Computed values

- ScV6Ge6 (P6/mmm): r2SCAN average Bader volume of Sc 11.1 Å^3, average Bader volume of V 11.1 Å^3, average Bader volume of Ge 19.5 Å^3
- trimolybdenum silicide (111) [Pm-3n] deposited on BaMg₂P₂(0001) [P-3m1]: r2SCAN+rVV10 shortest interfacial contact distance 2.50 Å, interface dipole potential 1.23 eV
- MnKRbCl₄ (P2₁/m, no. 11): r2SCAN+U+rVV10 n(Rb 4p) per atom summed over filled states 6.0, Rb 4p-band center vs. VBM (occupied states) -9.27 eV, n(K 3p) per atom summed over filled states 6.0, K 3p-band center vs. VBM (occupied states) -12.02 eV, n(Mn 3d) per atom summed over filled states 5.2, Mn 3d-band center vs. VBM (occupied states) -2.50 eV
- B₂SeS₂ (I4₁md, no. 109): r2SCAN + SOC valence-band spin-splitting energy 0.00 meV, spin splitting of the conduction band 0.00 meV, conduction band spin splitting parameter αc 0.10 eV Å